1. Be3 O4 Sr1 (P-62c), point defect Li_Sr: r²SCAN with HSE06 band edges (remark: further charges may be stable) transition level above valence band (0/-1) 1.62 eV, transition level below conduction band (0/-1) 4.11 eV
2. Ir14PtAl3 (Pm), close pair: hybrid DFT (HSE06) (remark: doubtful: it includes the strain energy of another functional's geometry) interaction energy of the pair (negative for attraction) 0.114 eV
3. Nb3 Ta2 Zr1 (P4/mmm): DFT (r2SCAN) plasma frequency 6.33 eV, rms Fermi velocity 4.33 ×10⁵ m/s, resistivity times mean free path 5.73 ×10⁻¹⁶ Ω m², lowest plasma frequency 4.84 eV, highest plasma frequency 6.96 eV, resistivity times mean free path along best axis 4.77 ×10⁻¹⁶ Ω m²
4. Y2BeAlBO7 (P21): DFT (r2SCAN) nearest neighbours (B–O) 1.44 Å, nearest neighbours (Be–O) 1.58 Å, nearest neighbours (Al–O) 1.73 Å, nearest neighbours (Y–O) 2.28 Å
5. Sc4Ag3Au2 (P-3m1): DFT (r2SCAN) colour CIELAB (L*) 73, colour CIELAB (a*) 11, colour CIELAB (b*) 8, colour CIELAB (C*) 13
6. amorphous Zn36Sn31In20W13 oxide: r²SCAN+rVV10 (remark: a learned potential made the glass) harmonic heat capacity (100 K) 0.174 J/(g K), harmonic heat capacity (150 K) 0.250 J/(g K), harmonic heat capacity (200 K) 0.308 J/(g K), harmonic heat capacity (250 K) 0.351 J/(g K), harmonic heat capacity (300 K) 0.382 J/(g K), harmonic heat capacity (400 K) 0.423 J/(g K)
7. MgZn4InGaO8 (R3m): hybrid DFT (HSE06) theoretical band gap 2.64 eV
8. Ba1 Be4 Li2 O6 (P4/ncc): DFT (r2SCAN) isochoric specific heat at 298 K 0.727 J/(g K)
9. C13H7Cl2FO2 (P21): r²SCAN+rVV10 theoretical least direct gap 2.93 eV
10. Co1 Ti2 V2 (I4/mmm): DFT (r2SCAN) electrons per atom (filled shells, Ti 3d) 3.0, band centre from the Fermi level (filled shells, Ti 3d) -1.69 eV, electrons per atom (filled shells, V 3d) 4.0, band centre from the Fermi level (filled shells, V 3d) -1.27 eV, electrons per atom (filled shells, Co 3d) 7.8, band centre from the Fermi level (filled shells, Co 3d) -2.35 eV
11. Ag1 Ba1 F1 S1 (P4/nmm), point defect Ni_Ag: r²SCAN with HSE06 band edges (remark: further charges may be stable) transition level below conduction band (+2/+1) 2.34 eV, transition level above valence band (+1/0) 1.24 eV, transition level below conduction band (+1/0) 1.28 eV, transition level above valence band (0/-1) 2.04 eV, transition level below conduction band (0/-1) 0.48 eV
12. Nb3 Si4 Ti2 (P21/c): DFT (r2SCAN) (remark: metallic, and in good metals electrons carry most of the heat) bulk over shear modulus 1.65, longitudinal sound speed 7.44 km/s, transverse sound speed 4.30 km/s, mean sound speed 4.78 km/s, Debye temperature 568 K, minimum lattice thermal conductivity 1.4 W/(m K)